crystal	symmetry	case	theory	remark	result
K5AuO2Se	P4/mmm	-	MACE-MPA-0+D3(BJ) (machine-learned potential)	-	mean atomic volume 27.6 Å^3/atom
ZnVO(PO4)	No. 15	-	r2SCAN+U	-	phonon cutoff frequency 1139 1/cm; highest long-wavelength LO phonon frequency ω_LO 1133 1/cm; average phonon frequency ⟨ω⟩ 451 1/cm; Debye temperature from the first moment of the phonon density of states 864 K; widest phononic band gap 179 1/cm; ZPE 83.8 meV/atom
C8H18N2NiO6	No. 4	-	r2SCAN+rVV10	-	computed band gap E_g 3.41 eV
VTe7S8O32	No. 1	-	DFT-r2SCAN	-	ΔH_f -1.14 eV atom⁻¹
Cu3S2	No. 113	-	DFT-r2SCAN	-	shortest Cu–S bond length 2.27 Å
Na3SbO3	I-43m	Sb vacancy, in the growth that favours it most	r2SCAN with HSE06 band edges	further charges may be stable	E_form (E_F at midgap) 5.15 eV
Nb4InAlC2	No. 187	-	DFT-r2SCAN	-	ρ (I ∥ a) at 300 K 17 μΩ-cm; c-axis resistivity at 300 K 73 μΩ-cm
Zn4MnSe5	No. 8	-	r2SCAN shifted to the HSE06 gap	-	refractive index n at 29° from [100] (λ = 589 nm) 2.60; refractive index (589 nm, 59° from c) 2.61; refractive index at 589 nm for light polarized at 9° to b 2.61
K6Co2O7 (10-2)	No. 14	top layer O, then K, from the bulk band edges	r2SCAN+U	-	surface ionization potential 3.80 eV
NiW0.875Mo0.125O4	P2/c	random alloy	r2SCAN+U	-	ΔH_f -1.92 eV atom⁻¹
C8H6O4	No. 2	-	r2SCAN+rVV10	-	E_above_hull 240 meV/atom; cohesion energy 5.25 eV atom⁻¹; ρ_calc 1.69 g/cm^3
CaSnO3 (121)	No. 74	top layer 2 O, then O	DFT-r2SCAN	-	Δz of surface O (positive away from the slab center) -0.12 Å